When Ge2 Os1 (space group C2/m) is calculated with HSE06 + SOC, the intrinsic Seebeck coefficient at 300 K with DOS scattering is 256 μV/K, the intrinsic Seebeck coefficient at 600 K with DOS scattering is 96 μV/K and the intrinsic Seebeck coefficient at 900 K with DOS scattering is 63 μV/K.
We ran r2SCAN+rVV10 on Al0.73Zr0.27O1.635 glass (remark: a learned potential made the glass) and found that its mass density (ρ) is 3.982 g/cm³, its Young's modulus E is 154.045 GPa, its average coordination number of the cations is 5.117, its average bond length d_avg is 1.920 Å and its E_form is -3.348 eV/atom.
When Bi2GeTe4 (space group R-3m) is calculated with r2SCAN + SOC (remark: The undoped crystal's own electrons and holes change the coefficient by 10 μV/K or more up to 10¹⁹ per cm³ at 300 K, up to 10²⁰ at 600 K and up to 10²⁰ at 900 K, and the second set's often at heavier doping and lower temperature too. Those values hang on the gap, and on giving electrons and holes the same relaxation time. r2SCAN usually makes a gap too narrow. HSE06 gives these bands a gap of 0.07 eV), the intrinsic a-axis conductivity per unit relaxation time (σ_a/τ) at T = 300 K is 0.65 ×10¹⁸ per Ω m s, the intrinsic a-axis conductivity per unit relaxation time (σ_a/τ) at T = 600 K is 3.2 ×10¹⁸ per Ω m s, the intrinsic a-axis conductivity per unit relaxation time (σ_a/τ) at T = 900 K is 7.1 ×10¹⁸ per Ω m s, the intrinsic c-axis conductivity per unit relaxation time (σ_c/τ) at T = 300 K is 0.080 ×10¹⁸ per Ω m s, the intrinsic c-axis conductivity per unit relaxation time (σ_c/τ) at T = 600 K is 0.74 ×10¹⁸ per Ω m s and the intrinsic c-axis conductivity per unit relaxation time (σ_c/τ) at T = 900 K is 2.2 ×10¹⁸ per Ω m s.
When ordered Ga0.25Al0.5In0.25As0.5P0.25Sb0.25 (space group Pm) is calculated with hybrid DFT (HSE06), the volume per atom is 25 Å³ per atom.
We ran HSE06 + SOC on n-type carriers in Cd1 K1 N3 O6 (space group R3) (remark: The electrons are so heavy that they may hop rather than move in bands, which the calculation assumes) and found that its thermoelectric power at 300 K and a carrier density of 1e+18 cm⁻³ is -824 μV/K, its thermoelectric power at 300 K and a carrier density of 1e+19 cm⁻³ is -625 μV/K, its thermoelectric power at 300 K and a carrier density of 1e+20 cm⁻³ is -426 μV/K and its thermoelectric power at 300 K and a carrier density of 1e+21 cm⁻³ is -225 μV/K.
When Ag16 Gd1 In15 S16 Se16 (space group P2) is calculated with hybrid DFT (HSE06), the computed energy band gap is 1.4 eV.
When ordered In0.8Al0.2P0.8Sb0.2 (space group Imm2) (uniaxially strained by +0.75% along [010]) is calculated with DFT (PBEsol), the volume per atom is 26 Å³ per atom.
When S on Ge's site next to interstitial H in diamond-cubic Ge (space group Fd-3m) is calculated with DFT (r2SCAN), the pairing energy for S_Ge× + H_i• -> (S_Ge–H_i)• (> 0 is attractive) is 1.65 eV.